Simulation summary

tetragonal HgCd3Te4 in #121 by r2SCAN+rVV10 and r2SCAN => largest shear thickness coupling k2 0.4 %, largest clamped film e31f 0.10 C/m², largest harvesting figure 0.1 GPa